Calculated properties

amorphous As0.35Se0.35Te0.3 / r2SCAN+rVV10 (remark: a learned potential made the glass) / dens. 4.897 g/cm^3 / E 16.074 GPa / average coordination number 2.393 / mean bond length 2.542 Å / energy of formation 0.036 eV atom⁻¹
tetragonal Pt2CaBP (No. 107) / r²SCAN / crystallographic density Dx 10.57 g/cm^3 / ⟨dNN⟩ 2.298 Å / a-axis length 3.954 Å / unit-cell parameter c 9.485 Å / average nearest-neighbor distance at the 4-coordinate Pt site 2.421 Å